Computed values

Sr2BiInO6 (P21/c)
functional: r²SCAN shifted to the HSE06 gap
n(0): 2.14
ion-clamped dielectric constant: 4.57
real refractive index (589 nm): 2.31
zero-frequency electronic birefringence Δn(0): 0.014
Δn(589 nm): 0.011
energy at which direct absorption first reaches 1 per micrometre: 2.54 eV

AuIrSe₄ (P2/m)
functional: r²SCAN shifted to the HSE06 gap
n(0): 3.91
ion-clamped dielectric constant: 15.3
real refractive index (589 nm): 4.70
zero-frequency electronic birefringence Δn(0): 0.762
Δn(589 nm): 1.453
energy at which direct absorption first reaches 1 per micrometre: 1.31 eV

Cs3Rb2VF9 (P-1)
functional: r²SCAN+U shifted to the HSE06 gap
n(0): 1.49
ion-clamped dielectric constant: 2.22
real refractive index (589 nm): 1.50
zero-frequency electronic birefringence Δn(0): 0.013
Δn(589 nm): 0.014
constringence: 62

Bi₂AlCrO₆ (R3)
functional: r²SCAN+U shifted to the HSE06 gap
n(0): 2.35
ion-clamped dielectric constant: 5.53
real refractive index (589 nm): 2.43
zero-frequency electronic birefringence Δn(0): 0.044
Δn(589 nm): 0.054
constringence: 23